{"compound": "MoSSe", "space_group": "C2/m, #12", "method": "PBE+D3(BJ)", "conventional cell volume [Å³]": 444.8, "number of atoms in the cell": 24}